DFT results

| compound | space group | system | theory | calculated E_g (direct) [eV] |
|---|---|---|---|---|
| rhombohedral H3OI | #160 | at the lattice parameters of H3OBr | r2SCAN+D3(BJ) | 4.884 |